Crystal & Symmetry & Functional & Unit-cell volume (6 atoms) [Å³] & Volume per atom [Å³] \\
\hline
CaHf$_2$Ir$_3$ & P-3m1 & r2SCAN meta-GGA & 108.0 & 18.00 \\